Calculated properties

crystal & functional & remark & result \\
\hline
V₃Ge contact on AlGaN₂ (101̄0) & r2SCAN with HSE06 band edges & this method failed its lab check & E_c − E_F at the interface 1.67 eV; E_F − E_v at the interface 2.52 eV \\
Cmcm YGe(001) on P-4m2 Si3Ge(210) [diamond structure (310)] & r2SCAN+rVV10 with HSE06 band edges & this method failed a lab check: a barrier's change between two metals on one substrate & E_c − E_F at the interface 0.40 eV; E_F − E_v at the interface 0.42 eV \\
InTe (100) [Fm3̄m] deposited on BaAgP (101̄0) [P6₃/mmc] & r2SCAN+rVV10 with HSE06 band edges & this method failed a lab check: a barrier's change between two metals on one substrate & E_c − E_F at the interface 0.817 eV; E_F − E_v at the interface -0.0818 eV \\
Fm-3m Au(111) on Pnna BiTaO4(010) & r2SCAN+rVV10 with HSE06 band edges & this method failed a lab check: a barrier's change between two metals on one substrate & E_c − E_F at the interface 2.63 eV; E_F − E_v at the interface 1.58 eV \\
SrSi contact on SiGe (001) & r2SCAN with HSE06 band edges & - & E_c − E_F at the interface 0.68 eV; E_F − E_v at the interface 0.35 eV \\
NbGa₃ (101) [I4/mmm] deposited on GeO₂ (101̄1) [P3₁21] & r2SCAN+rVV10 with HSE06 band edges & this method failed a lab check: a barrier's change between two metals on one substrate & E_c − E_F at the interface 0.832 eV; E_F − E_v at the interface 4.60 eV \\
Nb₄AlC₃ (0001) [P6₃/mmc] deposited on Bi₂Se₃O₁₀ (110) [C2/c], fit 2 & r2SCAN+rVV10 with HSE06 band edges & this method failed a lab check: a barrier's change between two metals on one substrate & E_c − E_F at the interface 1.46 eV; E_F − E_v at the interface 3.23 eV \\
TiAl (101) [P4/mmm] deposited on La₂Hf₂O₇ (110) [Fd3̄m] & r2SCAN+rVV10 with HSE06 band edges & this method failed a lab check: a barrier's change between two metals on one substrate & E_c − E_F at the interface 1.90 eV; E_F − E_v at the interface 4.00 eV \\
Ti₂AlN (0001) [P6₃/mmc] deposited on SiGe (110) [F4̄3m] & r2SCAN+rVV10 with HSE06 band edges & this method failed a lab check: a barrier's change between two metals on one substrate & E_c − E_F at the interface 0.647 eV; E_F − E_v at the interface 0.361 eV \\
SmRh (100) [Pm3̄m] deposited on Zn₂V₂O₇ (111) [C2/m] & r2SCAN+rVV10 with HSE06 band edges & this method failed a lab check: a barrier's change between two metals on one substrate; 4f levels left out & E_c − E_F at the interface 0.340 eV; E_F − E_v at the interface 3.11 eV \\
Pm-3m RuAl(110) on Fddd SrN6(011) & r2SCAN+rVV10 with HSE06 band edges & this method failed a lab check: a barrier's change between two metals on one substrate & E_c − E_F at the interface 2.20 eV; E_F − E_v at the interface 2.71 eV \\
CoSn₂ contact on 3C-SiC (001) & r2SCAN with HSE06 band edges & this method failed its lab check & E_c − E_F at the interface 0.63 eV; E_F − E_v at the interface 1.59 eV \\
Ni₃Si (110) [Pm3̄m] deposited on KNbO₃ (010) [Amm2] & r2SCAN+rVV10 with HSE06 band edges & this method failed a lab check: a barrier's change between two metals on one substrate & E_c − E_F at the interface -0.10 eV; E_F − E_v at the interface 3.39 eV \\
ScNi₂ contact on O-terminated diamond (110) & r2SCAN with HSE06 band edges & this method failed its lab check & E_c − E_F at the interface 3.27 eV; E_F − E_v at the interface 2.03 eV \\
Sc (0001)/fluorite-type BaF₂ (111) stack & r2SCAN+rVV10 with HSE06 band edges & - & E_c − E_F at the interface 1.64 eV \\
HoAs (100) [Fm3̄m] deposited on InP (100) [F4̄3m] & r2SCAN+rVV10 with HSE06 band edges & this method failed a lab check: a barrier's change between two metals on one substrate; 4f levels left out & E_c − E_F at the interface 0.84 eV; E_F − E_v at the interface 0.54 eV \\